{"formula": "orthorhombic Fe2MoP12", "sg": "Pbcn, orthorhombic", "xc": "r²SCAN + spin-orbit coupling", "valence-band spin splitting [meV]": 0.00, "coefficient α of the SOC-induced valence-band spin splitting [eV Å]": 0.00, "energy separation of the spin-split conduction bands [meV]": 0.00, "conduction-band spin-splitting coefficient α [eV Å]": 0.00}
{"formula": "monoclinic KAsSe2", "sg": "Cc, monoclinic", "xc": "r²SCAN + spin-orbit coupling", "valence-band spin splitting [meV]": 67, "energy separation of the spin-split conduction bands [meV]": 6}